Computed values

According to r2SCAN+U, Cu2NiF9 in C2 has a total spin moment of 0.00 μB per formula unit.
At the revTPSS level, tetragonal Mg2Pt6B in P4/mmm, tetragonal shows a total spin moment of 0.00 μB per formula unit.
According to r2SCAN, tetragonal LaCoPtSi2 in P4/nmm, tetragonal (remark: another spin order may be lower) has a total spin moment of 0.66 μB per formula unit.
According to r2SCAN+U, rhombohedral Ni2MnGeO6 in R3, rhombohedral has a total spin moment of 1.0 μB per formula unit.
According to r2SCANh, triclinic Pb6BiCuTi16O40 in P1, triclinic has a total spin moment of 0.00 μB per formula unit.
At the r2SCAN+rVV10 level, VAlSi30C32 in P-43m shows a total spin moment of 0.00 μB per formula unit.
At the r2SCAN level, cubic ThIr2 in Fd-3m, cubic shows a total spin moment of 0.00 μB per formula unit.
At the r2SCAN level, orthorhombic FePd3 in Imm2, orthorhombic shows a total spin moment of 4.3 μB per formula unit.
At the HSE06+D3 level, trigonal AgSb4Te7 in P-3m1, trigonal shows a total spin moment of 0.00 μB per formula unit.
According to LDA, trigonal FeCo2Ir6 in P-31m, trigonal (remark: not the ground state) has a total spin moment of 5.06 μB per formula unit.
According to r2SCAN+U, Rb2LiCrF6 in Fm-3m (remark: the magnetic order is undecided) has a total spin moment of 3.0 μB per formula unit.
At the B3LYP level, rhombohedral CaCu3Si3GeO12 in R-3, rhombohedral (remark: another spin order may be lower) shows a total spin moment of 3.0 μB per formula unit.